tetragonal Zn2IrBaGe (space group P4/mmm) by r²SCAN -> quadrupole coupling size (Zn) 46.6 MHz, highest NQR line (Zn) 13.8 MHz, field gradient Vzz (Ge) -23.9 ×10²¹ V/m², field gradient's asymmetry (Ge) 0.00, quadrupole coupling size (Ge) 113 MHz, highest NQR line (Ge) 18.9 MHz
BaSrSn2Te4 (space group P2/m) by GGA-PBEsol -> hole mass (harmonic mean over directions) 0.285 m_e, shear modulus (Hill average) 21.25 GPa, Young's modulus (Hill average) 53.95 GPa, Poisson's ratio (Hill average) 0.269, longitudinal speed of sound in a polycrystal 3.431 km/s
tetragonal Sn4AuCo (space group P4/mmm) by r²SCAN -> colour CIELAB (L*) 82, colour CIELAB (a*) -2, colour CIELAB (b*) -1, colour CIELAB (C*) 2
monoclinic BiLaO2Se (space group P21/m), at 600 kelvin by r²SCAN -> median speed (heat carriers along the worst direction) 1.5 km/s, median lifetime (heat carriers along the worst direction) 4.8 ps